Calculated properties

the interface of InAlP (In content 50%) with AlAs, strained to GaAs (001) was studied in HSE06 with spin–orbit coupling, where its CBO (AlAs relative to In₀.₅Al₀.₅P) equals -0.011 eV, its VBO (In₀.₅Al₀.₅P relative to AlAs) equals -0.217 eV, its calculated Eg(In₀.₅Al₀.₅P) equals 2.199 eV and its calculated Eg(AlAs) equals 1.971 eV.
Within r²SCAN with spin–orbit coupling, p-type carriers in TmBi₂O₄Cl [P4/mmm] is found to have a thermoelectric power at room temperature and a carrier density of 1e+18 cm⁻³ of 577 uV/K, a thermoelectric power at room temperature and a carrier density of 1e+19 cm⁻³ of 380 uV/K, a thermoelectric power at room temperature and a carrier density of 1e+20 cm⁻³ of 193 uV/K and a thermoelectric power at room temperature and a carrier density of 1e+21 cm⁻³ of 80 uV/K.
the interface of β-Ga₂O₃ with β-(Al₀.₁₂₅Ga₀.₈₇₅)₂O₃, strained to β-Al₁.₂₅Ga₀.₇₅O₃ (010) was studied in a dielectric-dependent hybrid with spin–orbit coupling, where its CBO (β-(Al0.125Ga0.875)2O3 relative to β-Ga2O3) equals 0.262 eV, its calculated Eg(β-Ga₂O₃) equals 5.260 eV and its calculated Eg(β-(Al0.125Ga0.875)2O3) equals 5.501 eV.
Within r²SCAN, VRh₄Pt₄ [I4/mmm] is found to have an Im ε_inter at ħω = 3 eV of 16 and an Im ε_inter at ħω = 5 eV of 5.5.
Na₃Ca₂UTe₆ [C2/m] was studied in r²SCAN+rVV10, where its me* equals 4.30 m_0.
Within r²SCAN, Zr₂PtIr₃Si₄ [P4̄m2] (on the lattice of Zr2PtNi3Si4) is found to have a single-crystal elastic constant C33 of 483.5 GPa, a single-crystal elastic constant C44 of 82.54 GPa, a Voigt-Reuss-Hill Poisson ratio ν_VRH of 0.388, a polycrystalline longitudinal elastic wave velocity vl of 6.077 km s⁻¹, a transverse acoustic velocity vT in polycrystalline form of 2.596 km s⁻¹ and a Debye temperature from elastic constants of 361.5 K.
Oᵢ in Ag₂SiO₃ (silver metasilicate) [P2₁2₁2₁] (in equilibrium with the phases into which the crystal would decompose) was studied in r²SCAN with HSE06 band edges, where its formation energy E_f of the defect with charge -2 for a Fermi level at the top of the valence band equals 5.14 eV.
Within HSE06 with spin–orbit coupling, p-type carriers in HgAsP [R3m] is found to have a thermoelectric power at 600 K and a carrier density of 1e+18 cm⁻³ of 583 uV/K, a thermoelectric power at 600 K and a carrier density of 1e+19 cm⁻³ of 399 uV/K, a thermoelectric power at 600 K and a carrier density of 1e+20 cm⁻³ of 203 uV/K and a thermoelectric power at 600 K and a carrier density of 1e+21 cm⁻³ of 58 uV/K.
amorphous Ba₂Ta₂O₇/GaN was studied in r²SCAN with hybrid band edges (remark: a learned potential made the glass; this method failed a lab check: barrier for electrons), where its CBO (Ba₂Ta₂O₇ relative to GaN) equals 1.90 eV.
Within r²SCAN+rVV10, UHBrCl [R3m] is found to have a U 6d orbital occupancy per atom of 1.8, a centre of gravity of the occupied U 6d states with respect to the top of the valence band of -5.06 eV, a U 5f orbital occupancy per atom of 3.2, a centre of gravity of the occupied U 5f states with respect to the top of the valence band of -0.34 eV, a H 1s orbital occupancy per atom of 1.1 and a centre of gravity of the occupied H 1s states with respect to the top of the valence band of -4.49 eV.
Within HSE, Mg₂Hg₃SeTe₄ [R3m] is found to have a calculated Eg (direct) of 0.448 eV.
Within r²SCAN, Sc₂Rh₂In [Immm] is found to have a volume-normalized absorption cross section of a small nanosphere in water (400–700 nm) of 13 μm²/μm³ and a volume-normalized absorption cross section of a small nanosphere in water (700–1350 nm) of 7.3 μm²/μm³.
Sc8PSe3S3 [R-3m] was studied in r²SCAN (remark: metallic, and in good metals electrons carry most of the heat), where its ratio of bulk to shear moduli (K/G) equals 1.58, its compressional wave velocity equals 6.27 km s⁻¹, its transverse wave speed cT equals 3.67 km s⁻¹, its average acoustic velocity equals 4.07 km s⁻¹, its characteristic Debye temperature Θ equals 448 K and its minimum phonon thermal conductivity equals 1.0 W/(m·K).
Ac₃Ta₂O₂N₅ [I4/mmm] was studied in r²SCAN with spin–orbit coupling, where its SOC-induced valence-band spin splitting equals 0.00 meV, its coefficient α of the SOC-induced valence-band spin splitting equals 0.00 eV Å, its conduction-band spin splitting Δc equals 0.00 meV and its spin-splitting parameter α of the conduction band equals 0.00 eV Å.
Within r²SCAN, MnV₄S₈ [P6₃/mmc] is found to have a ratio of bulk to shear moduli (K/G) of 1.29, a compressional wave velocity of 5.61 km s⁻¹, a transverse wave speed cT of 3.46 km s⁻¹, an average acoustic velocity of 3.82 km s⁻¹, a characteristic Debye temperature Θ of 441 K and a minimum phonon thermal conductivity of 1.0 W/(m·K).
Bi₇O₆F₉ [Aem2] was studied in r²SCAN, where its calculated bandgap equals 3.45 eV.
Ca₂Pt₆B [Fm3̄m] was studied in r²SCAN, where its minimum platinum–boron bond distance d_min equals 2.14 angstrom and its minimum calcium–platinum bond distance d_min equals 2.94 angstrom.
NiPSe₃ (nickel phosphorus triselenide) [R3̄] was studied in r²SCAN+rVV10, where its linear pressure coefficient of Eg equals -53.0 meV/GPa, its calculated hydrostatic deformation potential of the gap (dE_g/dlnV) equals 1.42 eV, its calculated rate of change of the minimum vertical gap with the natural logarithm of volume equals 1.56 eV, its d ln M/d ln V equals 0.15 and its bulk modulus (K) equals 26.7 GPa.
Within HSE06 with spin–orbit coupling, electrons as charge carriers in Bi₂Se₃ (bismuth triselenide) [P2₁/m] is found to have a maximum PF/τ at room temperature of 7.3 ×10¹⁰ W/(m K² s), a maximum PF/τ at 600 K of 15 ×10¹⁰ W/(m K² s) and a maximum PF/τ at 900 K of 21 ×10¹⁰ W/(m K² s).
Cs₄Mn₂PdF₁₂ [I4₁/amd] was studied in r²SCAN+U and HSE06, where its highest polar LO phonon frequency equals 647 cm⁻¹.
Within r²SCAN+U, CuRhTeO₆ [C2/c] is found to have a Cu 3d orbital occupancy per atom of 9.2, an occupied Cu 3d band center relative to the Fermi level of -3.97 eV, a Rh 4d orbital occupancy per atom of 7.0, an occupied Rh 4d band center relative to the Fermi level of -3.15 eV, a Te 5s orbital occupancy per atom of 0.8 and an occupied Te 5s band center relative to the Fermi level of -10.22 eV.
Within r²SCAN, TlPTeO₅ [P1̄] is found to have a specific heat at constant volume at 298 K of 0.326 kJ/(kg K).
Within r²SCAN, Zr₄Co₄Ge₇ [I4/mmm] is found to have a principal component of the electric field gradient at the cobalt site of -2.17 ×10²¹ V/m², a Co quadrupolar asymmetry parameter ηQ of 0.78, an abs(CQ) for Co of 22.1 MHz and a highest-frequency Co NQR line of 4.42 MHz.
Within HSE, a random alloy of Y5.333In0.667WO12 [R-3] is found to have a calculated bandgap of 4.52 eV.